When rhombohedral Sb2Te3 (R-3m) (temperature: 300) is calculated with r²SCAN+rVV10, the share of the heat-carrying phonons' scattering that is by four-phonon collisions at 300 K by the Boltzmann equation in r2SCAN is 9.2 % and the free path beyond which half of the heat is carried at 300 K by the Boltzmann equation in r2SCAN is 14.8 nm.

When Ru2HfSn (P4/mmm) is calculated with r²SCAN, the states at the Fermi level per eV per atom of its element (Ru 4d) is 0.093, the states at the Fermi level per eV per atom of its element (Hf 5d) is 0.006, the states at the Fermi level per eV per atom of its element (Sn 5s) is 0.002 and the states at the Fermi level per eV per atom of its element (Sn 5p) is 0.008.

We ran r²SCAN on AgCoS2 (R-3m) and found that its volume is 17.2 Å³ per atom.

We ran r²SCAN+rVV10 with HSE06 band edges on GeAsSe(001) with a hexagonal CdSe(11-20) overlayer and found that its valence offset (film less substrate) is -0.0266 eV and its conduction offset (film less substrate) is -0.847 eV.

When melt-quenched amorphous (Ga2O3)0.274(SnO2)0.51(ZnO)0.217 is calculated with r²SCAN+rVV10 (remark: a learned potential made the glass; this method failed its lab check; its conductivities tend to be low), the Allen-Feldman thermal conductivity (100 K) is 0.452 W/(m K), the Allen-Feldman thermal conductivity (150 K) is 0.601 W/(m K), the Allen-Feldman thermal conductivity (200 K) is 0.702 W/(m K), the Allen-Feldman thermal conductivity (250 K) is 0.772 W/(m K), the Allen-Feldman thermal conductivity (400 K) is 0.883 W/(m K) and the Allen-Feldman thermal conductivity (500 K) is 0.917 W/(m K).

Measurements on Hf2Al3 (Fdd2) find a density of 8.036 g/cm³ (X-ray). When Hf2Al3 (P4/m) is calculated with r²SCAN, the shear modulus is 82.1 GPa, the Young's modulus is 199 GPa, the Poisson ratio is 0.21, the density is 8.08 g/cm³, the hydrostatic bulk modulus is 114 GPa and the universal anisotropy index is 0.33.

We ran r²SCAN on Sr8Ag2Ge (Cm) and found that its field gradient Vzz (Ag) is -6.73 ×10²¹ V/m², its field gradient's asymmetry (Ag) is 0.92, its field gradient Vzz (Ge) is 2.93 ×10²¹ V/m², its field gradient's asymmetry (Ge) is 0.41, its quadrupole coupling size (Ge) is 13.9 MHz and its highest NQR line (Ge) is 2.29 MHz.

When La10S19 (P42/n) is calculated with r²SCAN+SOC, the valence spin splitting is 0.00 meV, the valence spin splitting coefficient α is 0.00 eV Å, the conduction spin splitting is 0.00 meV and the conduction spin splitting coefficient α is 0.00 eV Å.

When Pd3AuP8 (R-3) is calculated with HSE, the elastic constant C33 is 230.8 GPa, the elastic constant C44 is 103.1 GPa and the Poisson's ratio (Hill average) is 0.283.

When P-3m1 PtS2(0001) on R-3m BaGeF6(11-20) is calculated with r²SCAN+rVV10, the work of separation is 0.219 J/m², the shortest distance across is 2.90 Å and the interface dipole is -0.0380 eV.

We ran r²SCAN on TaFeNiRu (Pmmm) and found that its field gradient Vzz (Ta) is -2.30 ×10²¹ V/m², its field gradient's asymmetry (Ta) is 0.57, its quadrupole coupling size (Ta) is 177 MHz, its highest NQR line (Ta) is 36.6 MHz, its field gradient Vzz (Fe) is -5.52 ×10²¹ V/m² and its field gradient's asymmetry (Fe) is 0.98.

We ran r²SCAN on cadmium metagermanate ilmenite (R-3) (at 300 K) and found that its lattice thermal conductivity within one 100 nm grain (a) is 5.8 W/(m K), its lattice thermal conductivity within one 100 nm grain (b) is 5.8 W/(m K) and its lattice thermal conductivity within one 100 nm grain (c) is 4.4 W/(m K).

We ran PET-MAD-S 1.6 (machine-learned potential) on Ge2Sn4SiC (Amm2) (+0.8% uniaxial strain along [100]) (remark: without LO-TO splitting) and found that its highest zone-center phonon frequency is 519 cm⁻¹.

We ran r²SCAN+rVV10 on C13H5F5O2 (P21) and found that its bulk modulus is 13 GPa.

When YbCo4P12 (Im-3) is calculated with r²SCAN, the net magnetic moment is 0.05 μB per atom.

We ran r²SCAN on La2Cu7Al12 (P-3) and found that its plasma frequency is 3.98 eV, its rms Fermi velocity is 5.74 ×10⁵ m/s, its resistivity times mean free path is 19.5 ×10⁻¹⁶ Ω m², its lowest plasma frequency is 3.26 eV, its highest plasma frequency is 5.11 eV and its resistivity times mean free path along best axis is 12.7 ×10⁻¹⁶ Ω m².

We ran GW (G₀W₀@r²SCAN) on Ag2AlBSe4 (I-4) and found that its computed least direct gap is 2.58 eV, its quasiparticle weight at valence top is 0.78, its quasiparticle weight at conduction bottom is 0.80, its computed band gap with spin-orbit coupling is 2.55 eV and its computed least direct gap with spin-orbit coupling is 2.55 eV.

We ran r²SCAN+U and HSE06 on NiV3O8 (P1) and found that its largest longitudinal e is 1.28 C/m², its largest longitudinal d is 5.7 pC/N, its largest shear d is 8.0 pC/N, its size of hydrostatic d is 4.6 pC/N, its largest longitudinal g is 18.5 mV m/N and its largest thickness coupling k2 is 2.0 %.

We ran r²SCAN on Na3AuO3 (P42/mnm) and found that its volume is 14.1 Å³ per atom.

When NiHfAsO6 (P42nm) is calculated with HSE, the computed band gap is 1.51 eV.

We ran HSE on BaCr2(SeO3)4 (P-1) and found that its sizes of the largest moments within atomic spheres (Cr) is 2.46 μB.

When AgMgVO4 (I-4) is calculated with r²SCAN, the energy above hull is 62 meV/atom, the cohesive energy is 5.12 eV/atom and the density is 3.80 g/cm³.

Measurements on TiSi2 (Fddd) find a plasma energy of 4.2 eV (optical). We ran r²SCAN on C54 titanium disilicide and found that its plasma energy is 5.3 eV, its root mean square Fermi speed is 0.65 ×10⁶ m/s, its states of both spins at Fermi level is 0.36 per eV per atom, its electron phonon coupling lambda is 0.30, its transport electron phonon coupling is 0.31 and its phonon energy below which half of the transport coupling lies is 32 meV.

We ran r²SCAN with HSE06 band edges on Li on Be's site in Be2Ge2AsP3 (C2) (in the growth that favours it most) and found that its formation energy with Fermi level in mid gap is 1.06 eV.